DFT results

[Meep, on r2SCAN] Sc2CSe (R-3m, rhombohedral): wire-grid extinction ratio (ER) at λ = 365 nm = 20.7 dB, wire-grid polarizer transmittance at 365 nm = 69 %
[Meep, on r2SCAN] TiW3P4 (P-6m2): wire-grid extinction ratio (ER) at λ = 365 nm = 34.0 dB, wire-grid polarizer transmittance at 365 nm = 64 %
[Meep, on r2SCAN] CdLi2Ge (Fm-3m, cubic): wire-grid extinction ratio (ER) at λ = 365 nm = 25.1 dB, wire-grid polarizer transmittance at 365 nm = 77 %
[Meep, on r2SCAN+U with the gap of HSE06] nickel(III) oxide (R-3, rhombohedral): wire-grid extinction ratio (ER) at λ = 365 nm = 22.6 dB, wire-grid polarizer transmittance at 365 nm = 67 %
[Meep, on r2SCAN] SrCa3Ni (Pnma): wire-grid extinction ratio (ER) at λ = 365 nm = 8.6 dB, wire-grid polarizer transmittance at 365 nm = 50 %
[Meep, on r2SCAN] Pr2RuIrSi2 (P-4m2): wire-grid extinction ratio (ER) at λ = 365 nm = 26.1 dB, wire-grid polarizer transmittance at 365 nm = 65 %
[Meep, on r2SCAN] CuV12Ge3 (Pmmm, orthorhombic): wire-grid extinction ratio (ER) at λ = 365 nm = 33.1 dB, wire-grid polarizer transmittance at 365 nm = 67 %
[Meep, on r2SCAN] Y4Pd3Al (Pmm2): wire-grid extinction ratio (ER) at λ = 365 nm = 19.8 dB, wire-grid polarizer transmittance at 365 nm = 64 %